First-principles data

| Compound | Space group | Case | Functional | Remark | Result |
|---|---|---|---|---|---|
| SrAl2Sb2 | R-3m | - | r²SCAN with spin–orbit coupling | The undoped crystal's own electrons and holes change the coefficient by 10 μV/K or more up to 10¹⁸ per cm³ at 300 K, up to 10¹⁹ at 600 K and up to 10¹⁹ at 900 K, and the second set's often at heavier doping and lower temperature too. Those values, of which some even have their sign reversed, hang on the gap, and on giving electrons and holes the same relaxation time. r2SCAN usually makes a gap too narrow. HSE06 gives these bands a gap of 0.29 eV | intrinsic a-axis thermopower at 300 K -167 μV/K; intrinsic a-axis thermopower at 600 K -166 μV/K; intrinsic a-axis thermopower at 900 K -166 μV/K; Seebeck coefficient Sc of the undoped material at 300 K 202 μV/K; Seebeck coefficient Sc of the undoped material at 600 K 147 μV/K; Seebeck coefficient Sc of the undoped material at 900 K 134 μV/K |
| LiGdUF8 | I-4 | - | HSE | - | maximum absolute site-projected moment within Gd spheres 6.86 Bohr magnetons; maximum absolute site-projected moment within U spheres 1.70 Bohr magnetons |
| InGaAl2Sb4 | P-4m2 | at a pressure of 2 GPa | PET-OMAD-S+D3(BJ) (machine-learned potential) | without LO-TO splitting | highest phonon wavenumber at q = 0 (without LO–TO splitting) 346 1/cm |
| Ba2GeSb4S10 | P42/mbc | - | r²SCAN+rVV10 | - | average on-site harmonic force constant for barium 54 N/m; average on-site harmonic force constant for germanium 258 N/m; average on-site harmonic force constant for antimony 139 N/m; average on-site harmonic force constant for sulfur 108 N/m |
| Ni5Ga2Al | I4/mmm | - | r²SCAN | - | plasma energy ħω_p 4.68 eV; rms electron group velocity at EF 4.38 ×10⁵ m/s; ρ0 × λ 10.8 ×10⁻¹⁶ Ω m²; ħω_p,min 4.12 eV; Drude plasma energy (maximum over directions) 5.65 eV; ρ0λ along the best axis 8.48 ×10⁻¹⁶ Ω m² |
| CaAl2S4 | I422 | - | GGA-PBEsol | - | Voigt–Reuss–Hill shear modulus 25.95 GPa; E_VRH 65.06 GPa; C11 60.75 GPa; C12 31.52 GPa; C13 20.61 GPa |
| Fe5Ni6Si | C2/m | neutral missing Fe atom (next to 3 Fe, 8 Ni and 1 Si), pure-element reservoirs, 24-atom supercell | GGA-PBEsol | - | defect formation enthalpy ΔHf 1.70 eV |
| Ba2HfTiO6 | P4mm | interstitial H atom | r²SCAN with HSE06 band edges | further charges may be stable | PL band width W(300 K) for hole capture by the 0 state 0.65 eV |
| SrZnCr2O8 | R-3 | - | r²SCAN | without LO-TO splitting | highest phonon wavenumber at q = 0 (without LO–TO splitting) 959 1/cm |
| SrMgGa2 | Fm-3m | - | LDA | - | softest optical mode frequency at q = 0 (negative if unstable) 90.84 1/cm |
| Ti3ZrC3 | Cmcm | - | BLYP | - | D(E) averaged from about 0.4 eV below to about 0.4 eV above EF 0.469 states/eV per atom |
| ScMgCo | I4mm | - | r²SCAN | - | unscreened free-electron (Drude) plasma energy 3.63 eV; minimum principal-axis bare plasma energy ħω_p,min 3.39 eV; lowest plasmon energy 12.66 eV; opaque-surface solar absorptance α_sol 46 %; visible light transmittance of a 10 nm film 29 %; spectral width of the hyperbolic regime 0.00 eV |